{"compound": "L12 Pt₃Pr", "space_group": "Pm3̄m, no. 221", "method": "PET-OMat-S (machine-learned potential)", "conventional cell volume (Z = 1) [Å³]": 74.96}
{"compound": "AuSnO₄B", "space_group": "Cmcm, no. 63", "method": "r2SCAN+rVV10", "cell volume (28 atoms) [Å³]": 377.7, "volume per atom [Å³]": 13.49}